DFT results

MgCuTe2 (space group P3m1) by PBEsol => cell volume V 341.4 Å³, number of formula units Z 3
NdCu₃Fe₄O₁₂ (space group Im3̄) by r2SCAN+U+rVV10 => cell volume V (Z = 2) 402.4 Å³
Ag2HgBr2I2 (space group P1) by PBEsol => cell volume V 233.2 Å³, number of formula units Z 1
Zn₃SeS₂ (space group Cc) by PBEsol => cell volume V (Z = 4) 484.9 Å³, volume per atom 20.20 Å³
SrCaSn₂O₆ (space group P4/mmm) by LDA+U => cell volume V (10 atoms) 127.9 Å³
YSi₂ (yttrium disilicide) (space group R3̄m) by PET-OMAD-S (machine-learned potential) => cell volume V (hexagonal axes) 182.9 Å³, number of formula units Z 3
AgCuCdSiS₄ (space group I4̄) by GAM => cell volume V (Z = 2) 352.4 Å³, volume per atom 22.03 Å³
PtZnSi (space group Pnma) by r2SCAN => cell volume V 176.9 Å³, number of atoms in the cell 12
Ba₄Cd₂BiAs₃ (space group Cm) by PBEsol => cell volume V 662.6 Å³, number of formula units Z 2
Sc₂NiZn (space group Cmmm) by HSE06 => cell volume V (Z = 2) 138.2 Å³
GdSbBr₆ (space group C2) by r2SCAN+rVV10 => cell volume V 551.2 Å³, number of atoms in the cell 16
BaCe₂O₄ (space group Pnma) by r2SCAN+rVV10 => cell volume V 478.5 Å³, number of atoms in the cell 28
Pd₂GeSi (space group Pmc2₁) by r2SCAN => cell volume V 123.8 Å³, number of formula units Z 2, volume per atom 15.48 Å³
Ag₂InSbSe₄ (space group Cmme) by SevenNet-0 (machine-learned potential) => cell volume V (Z = 4) 764.0 Å³
In₃GaP₄ (space group Cm) by MACE-MPA-0 (machine-learned potential) => cell volume V (16 atoms) 405.2 Å³, volume per atom 25.32 Å³
ZnAl2GeN4 (space group I-42m) by r2SCAN => cell volume V (16 atoms) 173.6 Å³
InGa₃S₆ (space group P3₁) by r2SCAN+rVV10 => cell volume V (30 atoms) 671.7 Å³
PmCrO₃ (space group Pnma) by r2SCAN => cell volume V (Z = 4) 227.6 Å³
SnF₂ (stannous fluoride) (space group P3̄m1) by r2SCAN => cell volume V 39.39 Å³, number of formula units Z 1
Ga₃AlAs₄ (space group R3m) by PET-MAD-S 1.6 (machine-learned potential) => cell volume V (hexagonal axes) 548.2 Å³, number of atoms in the cell 24, volume per atom 22.84 Å³
Si7C (space group I-42m) by PBEsol => cell volume V (Z = 2) 273.1 Å³
antiperovskite Y₃AlC by PBEsol => cell volume V 113.2 Å³, number of formula units Z 1
Cd₄S₃Se (space group Cm) by PET-OMat-S (machine-learned potential) => cell volume V 433.2 Å³, number of formula units Z 2
Ti₄As₃ (space group I4̄3d) by PBEsol => cell volume V (28 atoms) 437.6 Å³
Li2In (space group I4/mmm) by rev-vdW-DF2 => cell volume V 109.2 Å³, number of atoms in the cell 6, volume per atom 18.20 Å³
HgSe (mercury selenide) (space group C2/m) by LDA => cell volume V 182.7 Å³, number of atoms in the cell 8
CaCu₄Zn₂ (space group I4/mmm) by PBEsol => cell volume V (14 atoms) 200.5 Å³
Ga₅N₂As₂Sb (space group R3m) by PBEsol => cell volume V (hexagonal axes) 567.3 Å³, number of atoms in the cell 30
ScTi₂B₂O₂ (space group R3̄m) by r2SCAN+rVV10 => cell volume V (hexagonal axes, 21 atoms) 200.8 Å³, volume per atom 9.560 Å³
RaZrO₃ (space group Pm3̄m) by PBEsol => cell volume V 75.06 Å³, number of atoms in the cell 5
RbLu₂F₇ (space group Fd3̄m) by PBE => cell volume V (Z = 8) 1319 Å³, volume per atom 16.49 Å³
HfTiGeSi₃ (space group C2) by PET-OMat-S (machine-learned potential) => cell volume V 188.9 Å³, number of formula units Z 2